{"compound": "Hg1 S3 Se1 Zn3", "space_group": "No. 156", "method": "Stillinger-Weber (force field)", "cell volume V [Å³]": 175.2, "number of formula units Z": 1}
{"compound": "Re1 S4 Tl1", "space_group": "No. 141", "method": "SevenNet-0 (machine-learned potential)", "remark": "doubtful: it relaxed to a cell whose proportions differ from the given one's by over 8%", "cell volume V [Å³]": 668.4, "number of formula units Z": 4, "volume per atom [Å³]": 27.85}